ordered HfSnSe1.5S2.5 [Cm, monoclinic] / rVV10 / mean atomic volume: 24.7 A^3/atom
SrLaAgTe2Se [Cmcm] / r2SCAN+rVV10 / energy above hull (E_hull): 32 meV atom⁻¹ / cohesion energy: 4.44 eV atom⁻¹ / mass density: 6.09 g/cm3 / SOC-corrected formation energy: -1.589 eV atom⁻¹
Al2La2Se [R-3m, rhombohedral] / r2SCAN+rVV10 / shear modulus: 46.1 GPa / tensile modulus: 113 GPa / Poisson ratio: 0.22 / mass density: 5.11 g/cm3 / modulus of hydrostatic compression: 65.9 GPa / universal anisotropic index: 0.72
BiCo2BP2O10 [P21/m], (100) surface, ending in B (out of BO2) over 2 O, 2 O (out of BO2) and O / r2SCAN+U / surface formation energy: 0.52 J m⁻²
Ni6Fe2V [C2/m, monoclinic] / DFT (r2SCAN) / site-resolved magnetic moment (V): -1.22 μ_B / site-resolved magnetic moment (Fe): 2.95 μ_B
Zn2AlSbO6 [R3, rhombohedral] / hybrid DFT (HSE06) (remark: doubtful: it includes the strain energy of another functional's geometry) / formation energy: -1.90 eV atom⁻¹
SnRh [P6/mmm, hexagonal] / DFT-PBEsol / shear modulus: 79 GPa / tensile modulus: 202 GPa
Zr(PO4)F [C2/c], Nb on Zr's site / hybrid DFT (HSE06) / (0/1+) level relative to the valence band maximum: 3.29 eV / (0/1+) level's depth below the conduction band minimum: 2.84 eV / (1−/0) level relative to the valence band maximum: 4.67 eV / (1−/0) level's depth below the conduction band minimum: 1.47 eV
YLa2MgN [P4/mmm, tetragonal] / r2SCAN-L / average DOS within approximately ±0.2 eV of the Fermi level: 1.197 states/eV per atom
InCu3S4 [Pmn2_1, orthorhombic] / DFT (r2SCAN) / mean atomic volume: 19.1 A^3/atom
InLiCs2P2 [Ibam, orthorhombic] / r2SCAN+rVV10 / energy spacing of the two uppermost valence bands: 0.10 eV
CsCl-type CdTm / r2SCAN+D4 / incompressibility: 68 GPa
Ta4TiCN4 [P3m1] / DFT (r2SCAN) / net magnetic moment μ: 0.05 Bohr magnetons per atom
In2MoO4(TeO3)2 [P21/c], N on O's site, site 4e at 0.08 0.05 0.33 / r2SCAN+rVV10 with HSE06 band edges / FWHM at 300 K of the luminescence from electron capture by a centre of charge 0: 0.65 eV
ZnYB5O10 [P2_1/c, monoclinic] / DFT (r2SCAN) / avg. Bader charge (Y): 2.34 e / avg. Bader charge (Zn): 1.42 e / avg. Bader charge (B): 2.43 e / avg. Bader charge (O): -1.59 e
ZnSrOTe [P6_3mc, hexagonal] / DFT (r2SCAN) (remark: signs depend on the cell's orientation) / r33 Pockels coefficient: 2.84 pm/V / r51 Pockels coefficient: 1.14 pm/V / r13 Pockels coefficient: 0.65 pm/V